First-principles data

Within HSE06 configuration-coordinate curves, with band edges from PBE+U shifted to HSE06, the Ba–O defect in a layer of Ga₂₀In₁₆N₃₆ of thickness 20 nm is found to have a barrier to electron capture of 0.231 eV.